Simulation summary

Calculations on an yttrium dopant on a cadmium site (Y_{Cd}) in cadmium selenide (CdSe) (P63mc) (site 2a at 0 0 0, in the growth that favours it most) with r2SCAN+rVV10 with HSE06 band edges yield a formation energy with Fermi level in mid gap of 0.28 eV.

Calculations on a copper-on-indium antisite (Cu_{In}) in CuIn3P2Te2 (P-4m2) (site 1d at 0 0 0.5, in the growth that favours it most) with r2SCAN+rVV10 with HSE06 band edges (remark: further charges may be stable) yield a formation energy with Fermi level in mid gap of 0.86 eV.

With r2SCAN+rVV10 with HSE06 band edges, we obtain for a missing arsenic atom (V_{As}) in strontium aluminum arsenide (Sr3AlAs3) (Cmce) (site 16g at 0.16 0.2 0.62, in the growth that favours it most) (remark: further charges may be stable) a formation energy with Fermi level in mid gap of 1.11 eV.

With r2SCAN+rVV10 with HSE06 band edges, we obtain for a magnesium dopant on a copper site (Mg_{Cu}) in strontium copper antimonide (SrCuSb) (P63/mmc) (in the growth that favours it most) a formation energy with Fermi level in mid gap of 1.28 eV.

With r2SCAN with HSE06 band edges, we obtain for a missing titanium atom (V_{Ti}) in titanium tin oxide (TiSn9O20) (C2/m) (in the growth that favours it most) a formation energy with Fermi level in mid gap of 8.71 eV.

With r2SCAN with HSE06 band edges, we obtain for a chlorine dopant on an oxygen site (Cl_{O}) in beta-Ga2O3 (C2/m) (site 4i at 0.16 0 0.61, in the growth that favours it most) (remark: further charges may be stable) a formation energy with Fermi level in mid gap of 0.25 eV.

Calculations on a native sulfur interstitial (S_{i}) in strontium aluminum sulfide (SrAl2S4) (Fddd) (in the growth that favours it most) with r2SCAN with HSE06 band edges yield a formation energy with Fermi level in mid gap of 1.01 eV.

Calculations on a nitrogen dopant on an oxygen site (N_{O}) in double perovskite O6Sr2TaY (site 4e at 0.35 0.23 0.04, in the growth that favours it most) with r2SCAN with HSE06 band edges (remark: further charges may be stable) yield a formation energy with Fermi level in mid gap of 1.56 eV.

Calculations on a nitrogen dopant on an oxygen site (N_{O}) in Bi12GeO20 (I23) (site 8c at 0.3 0.3 0.3, in the growth that favours it most) with r2SCAN with HSE06 band edges (remark: further charges may be stable) yield a formation energy with Fermi level in mid gap of 2.75 eV.

Calculations on a lithium dopant on a strontium site (Li_{Sr}) in N2OSrW (P1) (site 1a at 0.74 0.77 0.75, in equilibrium with the phases into which the crystal would decompose) with r2SCAN with HSE06 band edges yield a formation energy with Fermi level in mid gap of 2.90 eV.

Calculations on a missing selenium atom (V_{Se}) in Ba2GeSe2Te2 (P21/m) (in the growth that favours it most) with r2SCAN+rVV10 with HSE06 band edges (remark: further charges may be stable) yield a formation energy with Fermi level in mid gap of 0.93 eV.

With r2SCAN+rVV10 with HSE06 band edges, we obtain for a missing cadmium atom (V_{Cd}) in magnesium mercury cadmium selenide (MgHg2Cd2Se5) (I-4m2) (in the growth that favours it most) a formation energy with Fermi level in mid gap of 1.79 eV.

With r2SCAN+rVV10 with HSE06 band edges, we obtain for O on P's site in BaCaMgSbP (Cmc21) (in the growth that favours it most) a formation energy with Fermi level in mid gap of 2.13 eV.

With r2SCAN with HSE06 band edges, we obtain for an interstitial hydrogen atom (H_{i}) in rhombohedral B4C (R-3m) (in the growth that favours it most) a formation energy with Fermi level in mid gap of 1.58 eV.

With r2SCAN with HSE06 band edges, we obtain for an oxygen dopant on a nitrogen site (O_{N}) in N2Si (Pa-3) (in equilibrium with the phases into which the crystal would decompose) a formation energy with Fermi level in mid gap of 1.47 eV.

Calculations on a phosphorus dopant on a selenium site (P_{Se}) in indium selenide (InSe3) (P1) (site 1a at 0.98 0.73 0.35, in the growth that favours it most) with r2SCAN+rVV10 with HSE06 band edges (remark: further charges may be stable) yield a formation energy with Fermi level in mid gap of 0.62 eV.

With r2SCAN with HSE06 band edges, we obtain for a carbon dopant on an oxygen site (C_{O}) in hexagonal delafossite CuO2Sc (in the growth that favours it most) (remark: further charges may be stable) a formation energy with Fermi level in mid gap of 7.36 eV.

With r2SCAN with HSE06 band edges, we obtain for an aluminum dopant on a beryllium site (Al_{Be}) in Be2N3P (Cmc21) (in the growth that favours it most) a formation energy with Fermi level in mid gap of 0.91 eV.

Calculations on F vacancy in Ca5(BO3)3F (Cm) (in the growth that favours it most) with r2SCAN with HSE06 band edges yield a formation energy with Fermi level in mid gap of 1.00 eV.

Calculations on a chlorine dopant on an oxygen site (Cl_{O}) in thortveitite-type In2O7Si2 (site 2c at 0 0 0.5, in the growth that favours it most) with r2SCAN with HSE06 band edges (remark: further charges may be stable) yield a formation energy with Fermi level in mid gap of 1.57 eV.

Calculations on P vacancy in Sr3Ga2P4 (C2/c) (site 8f at 0.16 0.08 0.58, in the growth that favours it most) with r2SCAN with HSE06 band edges (remark: further charges may be stable) yield a formation energy with Fermi level in mid gap of 1.67 eV.

Calculations on a nitrogen dopant on a selenium site (N_{Se}) in Ga4HgP4Se (R3m) (in the growth that favours it most) with r2SCAN with HSE06 band edges yield a formation energy with Fermi level in mid gap of 2.49 eV.

With r2SCAN+rVV10 with HSE06 band edges, we obtain for a vanadium dopant on a copper site in AsCuGa2Te2 (I-4m2) (in the growth that favours it most) (remark: further charges may be stable) a formation energy with Fermi level in mid gap of 1.48 eV.

With r2SCAN with HSE06 band edges, we obtain for Si on Al's site in TiFeIrAl (F-43m) (in the growth that favours it most) a formation energy with Fermi level in mid gap of 0.54 eV.